formula, symmetry, method, remark, result
orthorhombic Cs2HgS8Sn3, P212121, revPBE, it relaxed far from the starting structure, cell volume 2194 Å³; number of formula units Z 4
cubic chromium(III) hydride, Pm-3m, rSCAN, -, unit cell volume (Z = 1) 21.18 Å³
triclinic C8H15ClN2O, P-1, r2SCAN+rVV10, -, unit cell volume 466.6 Å³; number of formula units Z 2; volume per atom 8.640 Å³
tetragonal Cu2V, I4/mmm, DFT-r2SCAN, -, unit cell volume 73.62 Å³; number of formula units Z 2
hexagonal Al3Ba2Si, P-6m2, DFT-r2SCAN, -, conventional cell volume (Z = 1) 178.4 Å³; volume per atom 29.73 Å³
tetragonal AuH2Y, P4/nmm, DFT-PBEsol, -, conventional cell volume 97.36 Å³; number of formula units Z 2
SnGe, I-4m2, MACE-MPA-0 (machine-learned potential), -, unit cell volume 113.9 Å³; number of formula units Z 2
orthorhombic N3Sc2Y, Cmcm, r2SCAN+D3(BJ), -, volume of the unit cell (Z = 4) 347.8 Å³; volume per atom 14.49 Å³